NaBa4CuC2O10 (I-42m, tetragonal), under 12 GPa pressure
functional: r²SCAN
min. optical phonon freq. at Γ (imag. as negative): 26.69 1/cm
average electronic part of the relative permittivity: 3.675
long-wavelength refractive index n∞ averaged over polarisation directions: 1.917
extraordinary minus ordinary refractive index: -0.054

MgHg2ZnTe4 (Pmm2, orthorhombic), in the unit cell of CdHg2ZnTe4
functional: MACE-MPA-0 (machine-learned potential)
min. optical phonon freq. at Γ (imag. as negative): 27.70 1/cm